Computed values

tetragonal ordered Cd0.5Zn0.5S (P-4m2) by MACE-MPA-0 (machine-learned potential) -> cell volume (4 atoms) 92.16 Å³
tetragonal Ca3W2N6 (I4/mmm) by DFT (r2SCAN) -> cell volume (Z = 2) 296.9 Å³, volume per atom 13.50 Å³
hexagonal Hf2Pb (P6_3/mmc) by DFT (r2SCAN) -> cell volume 133.0 Å³, number of atoms in the cell 6
tetragonal CsRbLi2S2 (P4mm) by Hartree-Fock (remark: doubtful: the cell isn't fully relaxed) -> cell volume 166.4 Å³, number of atoms in the cell 6
triclinic NbVMoO8 (P1) by r2SCAN+U -> cell volume (Z = 1) 148.7 Å³, volume per atom 13.52 Å³
monoclinic Sr5Ga2 (C2/c) by PET-OMAD-S (machine-learned potential) -> cell volume 1083 Å³, number of formula units Z 4
hexagonal BaAgP (P6_3/mmc) by DFT (r2SCAN) -> cell volume 157.0 Å³, number of atoms in the cell 6, volume per atom 26.17 Å³
orthorhombic Ba2LaF8 (Immm) by DFT (r2SCAN) -> cell volume 339.0 Å³, number of formula units Z 2, volume per atom 15.41 Å³
monoclinic Zn2SnPbAs2Sb2 (C2) by vdW-DF2 -> cell volume 532.7 Å³, number of atoms in the cell 16
monoclinic Sn3SiO8 (C2/m) by rigid-ion Morse (force field) -> cell volume 263.8 Å³, number of formula units Z 2, volume per atom 10.99 Å³
CdFe2Te4 (I-42m) by DFT (r2SCAN) -> cell volume 436.9 Å³, number of atoms in the cell 14
delafossite CuInO2 (R-3m) by revPBE -> cell volume (hexagonal axes, Z = 3) 174.6 Å³
Ni3Sn2Pb (R32) by HSE12 -> cell volume (hexagonal axes, Z = 6) 622.8 Å³
orthorhombic Y3Cu5Al6 (Pmmn) by DFT (r2SCAN) -> cell volume 478.8 Å³, number of atoms in the cell 28, volume per atom 17.10 Å³
triclinic sodium lanthanum double sulfate (P-1) by DFT (r2SCAN) -> cell volume 301.2 Å³, number of formula units Z 2, volume per atom 12.55 Å³
InAl7P8 (R3m) by PET-MAD-S 1.6 (machine-learned potential) -> cell volume (hexagonal axes) 1014 Å³, number of formula units Z 3